Simulation summary

crystal  symmetry  theory  atomic volume [Å³/atom]
NaScS2  R-3m, #166  DFT-PBEsol  19.7
Li3VS4  P-43m, #215  r2SCAN+rVV10  25.3